Simulation summary

AsSAt (space group P21/m) was studied in r2SCAN, where its avg. NN distance at the As site (3 neighbors) equals 2.476 angstrom.